When ordered Ga0.5Al0.5P (Pmm2) is calculated with PBEsol, the lowest optical phonon at the zone centre (negative if imaginary) is 78.03 cm⁻¹, the mean electronic relative permittivity is 9.395 and the long-wavelength refractive index (mean over directions) is 3.065. When CsAu2AsSe4 (I222) is calculated with r2SCAN+rVV10, the field gradient Vzz (Cs) is 4.16 ×10²¹ V/m², the field gradient's asymmetry (Cs) is 0.47, the quadrupole coupling size (Cs) is 0.345 MHz, the highest NQR line (Cs) is 0.072 MHz, the field gradient Vzz (As) is -0.92 ×10²¹ V/m² and the field gradient's asymmetry (As) is 0.39. We ran PET-OMat-S (machine-learned potential) on NaPN2 (Fd-3m) and found that its lowest optical phonon at the zone centre (negative if imaginary) is -318.6 cm⁻¹. When ZrZn3 (P63/mmc) is calculated with r2SCAN, the elastic constant (C11) is 156 GPa, the elastic constant (C12) is 100 GPa, the elastic constant (C13) is 74.1 GPa, the elastic constant (C33) is 202 GPa and the elastic constant (C44) is 54.9 GPa. When Ti2ZnN (R-3m) is calculated with r2SCAN, the lattice constant a is 2.995 Å, the lattice constant c is 19.95 Å, the density is 5.627 g/cm³ and the mean distance to the nearest neighbour is 2.250 Å. When B5P2AsSb2 (P1) (P1 ordered phase, 56% dissimilar pairs) is calculated with MACE-MPA-0 (machine-learned potential), the volume is 15 Å³/atom. We ran WC on FeCoNi3 (Cm) and found that its density of states within about 0.4 eV of the Fermi level is 1.082 states/eV per atom, its spin polarisation near the Fermi level is -59.96 % and its largest spin moment on one atom is 2.689 μB. We ran r2SCAN on double perovskite Ba2MgMoO6 (at T = 300 K) and found that its cubic forces at classical thermal displacements percent of harmonic is 15, its four phonon percent of heat carrying phonons scattering is 6 and its tunnelling percent of conductivity is 4.